We ran r2SCAN on Ba2PbSi2O6(SO4) (Pnma) and found that its energy separation between the two highest valence bands is 0.00 eV. When the zirconium palladium silicide ZrPdSi (F-43m) is calculated with LDA, the calculated lowest direct bandgap is 1.191 eV. We ran r2SCAN+rVV10 shifted to the HSE06 gap on the thallium silver calcium chloride TlAgCa2Cl6 (R3) and found that its static index of refraction (electronic only) is 1.81, its high-frequency relative permittivity is 3.26, its refractive index at 589 nm is 1.84, its Δn (long-wavelength limit) is 0.028, its double refraction for 589 nm light is 0.030 and its Abbe number is 33. When the barium aluminum telluride BaAl2Te4 (Cccm) is calculated with r2SCAN+rVV10, the Ba 5p orbital occupancy per atom is 6.0, the barycentre of the filled part of the Ba 5p band referenced to the valence band edge Ev is -12.87 eV, the Al 3p orbital occupancy per atom is 1.8, the Te 5s orbital occupancy per atom is 1.7, the barycentre of the filled part of the Te 5s band referenced to the valence band edge Ev is -10.23 eV and the Te 5p orbital occupancy per atom is 4.7. We ran SevenNet-0 (machine-learned potential) on the magnesium mercury oxide Mg6HgO7 (I4/mmm) and found that its softest optical mode frequency at q = 0 (negative if unstable) is -199.7 cm⁻¹. When TiKF2Cl2 (P4/mmm) is calculated with r2SCAN, the a-axis lattice constant is 3.919 Å, the length of lattice vector c is 8.237 Å, the ρ_calc is 2.571 g/cm3 and the mean NN distance is 2.332 Å. When CsRb2CeF6 (P21/c) is calculated with r2SCAN+U, the net magnetic moment μ is 0.10 μB/atom. When VW2 (I4/mmm) is calculated with PBEsol+DMFT, the largest local d moment surviving at long times in the paramagnet is 0.095 μ_B, the max. instantaneous d moment is 1.780 μ_B and the quasiparticle mass enhancement is 1.078. We ran r2SCAN on Ca3SrGeSi3 (Pmm2) and found that its electric field gradient (EFG) Vzz at strontium nuclei is -1.43 ×10²¹ V/m², its EFG asymmetry parameter η at the Sr site is 0.64, its magnitude of CQ(Sr) is 10.5 MHz, its highest Sr NQR frequency is 1.69 MHz, its electric field gradient (EFG) Vzz at germanium nuclei is -11.1 ×10²¹ V/m² and its EFG asymmetry parameter η at the Ge site is 0.43. When Al2Se2S (C2/m) (at 300 K) is calculated with r2SCAN+rVV10, the lattice contribution to the thermal conductivity is 5.2 W/(m·K), the κL (isotopically pure) is 5.3 W/(m·K), the κL at 100 nm grain size is 3.3 W/(m·K), the thermal diffusivity due to phonons is 3.2 mm²/s, the volumetric specific heat at constant volume is 1.63 MJ/(m³ K) and the heat-capacity-weighted anharmonic linewidth (% of frequency) is 3.0. We ran MACE-MPA-0 (machine-learned potential) on Zn2Hg2S3Te (P3m1) and found that its volume is 25.5 Å3/atom. We ran r2SCAN on the hafnium palladium germanide HfPdGe (P-62m) and found that its B0 is 165 GPa. We ran r2SCAN on Mg2PN3 (Cmc21) and found that its orientationally averaged static dielectric constant ε(0) is 9.2, its mean energy ⟨ħω⟩ of the polar phonon modes is 93 meV and its average phonon energy is 63 meV. When MgCdSn2As4 (I-4) is calculated with TASK, the calculated energy band gap is 1.12 eV. When Ni4P3O12 (I-42d) is calculated with r2SCAN+U, the volume is 10.2 Å3/atom. We ran HSEsol on diamond (carbon) and found that its G (polycrystalline average) is 569 GPa, its tensile modulus (isotropic) is 1223 GPa, its polycrystalline Poisson's ratio ν is 0.0755, its c11 is 1150 GPa, its c12 is 146 GPa and its c13 is 146 GPa. Experimentally, C (Fd-3m) has a shear modulus of 536 GPa (diamond, treated as isotropic solid), a Young's modulus of 1143 GPa (diamond, CVD), a Poisson's ratio of 0.07 (diamond, indenter), a C11 of 1076.4 GPa (cubic, 298 K) and a C12 of 124 GPa (cubic, single crystal). We ran r2SCAN on intermetallic Mg3Ag4Sn2 (C2/m) and found that its nearest-neighbour Ag–Ag distance is 2.68 Å, its nearest-neighbour Mg–Ag distance is 2.70 Å and its nearest-neighbour Ag–Sn distance is 2.77 Å. We ran r2SCAN on a (10-1)-oriented surface of terbium dysprosium sulfide Tb3Dy2S6 (C2/m) and found that its Ead (intact NH3, r2SCAN) is -0.98 eV. We ran r2SCAN+U on the magnesium chromium tungsten oxide Mg2CrWO6 (P21/c) and found that its magnitude of CQ(Cr) is 9.58 MHz, its highest Cr NQR frequency is 5.10 MHz, its electric field gradient (EFG) Vzz at tungsten nuclei is 18.8 ×10²¹ V/m² and its EFG asymmetry parameter η at the W site is 0.51. When Zr2Rh3Si (R-3m) is calculated with r2SCAN, the electric field gradient (EFG) Vzz at zirconium nuclei is 5.17 ×10²¹ V/m², the EFG asymmetry parameter η at the Zr site is 0.00, the magnitude of CQ(Zr) is 22.0 MHz, the highest Zr NQR frequency is 6.60 MHz, the electric field gradient (EFG) Vzz at rhodium nuclei is -4.77 ×10²¹ V/m² and the EFG asymmetry parameter η at the Rh site is 0.29. We ran BEEF-vdW on Gd2W4O15 (P21/c) (remark: the magnetic order is undecided) and found that its highest magnetic moment on any atom is 6.85 μ_B, its net magnetization is 0.00 T and its ferromagnetic stabilization energy relative to the lowest competing magnetic order is 0.0 meV per magnetic atom. When Mo2Ti4C3As3 (C2/c) is calculated with r2SCAN, the Ti-3d N(EF) per eV per Ti atom is 0.54, the Mo-4d N(EF) per eV per Mo atom is 0.55, the C-2p N(EF) per eV per C atom is 0.060, the As-4s N(EF) per eV per As atom is 0.010 and the As-4p N(EF) per eV per As atom is 0.094. When the barium silver antimonide BaAgSb (I41md) is calculated with r2SCAN+rVV10, the electron mass m* in the basal (ab) plane is 0.17 m_e and the conduction-band effective mass along c is 0.18 m_e. When Pb at the Sn position (next to 3 Ge and 1 Si) in ordered Sn0.125Ge0.4375Si0.4375 (Pm) (1 in 4) is calculated with LDA (remark: doubtful: it includes the strain energy of another functional's geometry), the ΔE_sub is 0.72 eV. When C26H24MnN6O2S2 (P-1) is calculated with r2SCAN with spin–orbit coupling, the magnetocrystalline anisotropy constant is 0.010 MJ/m³ and the magneto-crystalline anisotropy energy E_MCA is 0.037 meV per magnetic atom. When intermetallic InGa4Bi (F-43m) is calculated with r2SCAN, the imaginary part of the dielectric constant due to interband transitions at 0.5 eV is 211, the imaginary part of the dielectric constant due to interband transitions at 0.75 eV is 132, the imaginary part of the dielectric constant due to interband transitions at 1 eV is 81, the imaginary part of the dielectric constant due to interband transitions at 1.25 eV is 58, the imaginary part of the dielectric constant due to interband transitions at 1.5 eV is 44 and the imaginary part of the dielectric constant due to interband transitions at 2 eV is 18. When Y2Cu2Te3S (Cm) is calculated with r2SCAN (remark: doubtful), the direction-averaged optical dielectric constant is 10.51 and the polarization-averaged long-wavelength refractive index is 3.241. When Zn3MgSTe3 (Pm) is calculated with PBEsol, the orientationally averaged effective hole mass (harmonic average) is 0.235 m_e, the G_VRH is 21.10 GPa, the Young's modulus E in the Hill approximation is 55.42 GPa, the Poisson's ratio (Hill) is 0.313, the vL (polycrystal) is 3.961 km s⁻¹ and the polycrystalline transverse sound velocity is 2.067 km s⁻¹. When Ca3PdIn3Ge2 (P-62m) is calculated with r2SCAN, the real dielectric function ε1(633 nm) is 5.9 and the imaginary dielectric function ε2(633 nm) is 30. When CrGdTeO6 (P-31c) is calculated with r2SCAN+U, the basal-plane hole effective mass is 5.5 m_e and the hole eff. mass (c direction) is 13 m_e. When strontium titanate (R3m) is calculated with HSE06 (remark: doubtful), the orientationally averaged effective hole mass (harmonic average) is 1.085 m_e. We ran r2SCAN+rVV10 on C26H28CoN6O8 (P-1) and found that its ΔE to next VB (same spin) is 0.09 eV and its energy separation between the spin-up and spin-down valence-band maxima is 0.32 eV.